a-Ca0.6Si0.4O1.4/GaN was studied in r²SCAN with hybrid band edges (remark: a learned potential made the glass; this method failed a lab check: barrier for electrons), where its electron barrier equals 2.46 eV.
Within EAM (force field), tetragonal intermetallic Pd5Cu4 [#139] is found to have a bulk modulus of 158 GPa.
Within r²SCAN+SOC, monoclinic La2PdS3 (lanthanum palladium sulfide) [#15] is found to have a undoped Seebeck coefficient (best conducting, 900 K) of -190 μV/K, a undoped Seebeck coefficient (second, 900 K) of -681 μV/K and a undoped Seebeck coefficient (third, 900 K) of -519 μV/K.
Within DFT-r2SCAN, tetragonal BaRuO4 (barium ruthenium oxide) [#88] is found to have an energy of formation of -1.81 eV per atom.
Within DFT-r2SCAN, rhombohedral intermetallic Mg2Cu9In [#166] is found to have a unscreened plasma energy of free electrons of 6.84 eV, a least unscreened plasma energy over polarisations of 6.69 eV, a lowest plasmon of 10.94 eV, a plasmonic quality −ε1/ε2 at 633 nm of 1.7, a sunlight absorbed by an opaque piece of 19 % and a daylight through a 10 nm film of 38 %.
cubic RbK4Ag3F12 (rubidium potassium silver fluoride) [#204] was studied in DFT-HSE06, where its theoretical gap of one spin equals 4.28 eV.
orthorhombic BaGeMgS4 [#43] was studied in r²SCAN+rVV10, where its hole mass (along b) equals 1.6 m_e, its hole mass (along c) equals 3.0 m_e and its hole mass (along a) equals 3.0 m_e.
monoclinic AgO8PdS2 [#12] (at 300 K) was studied in DFT-r2SCAN, where its median speed (heat carriers along the best direction) equals 1.9 km/s.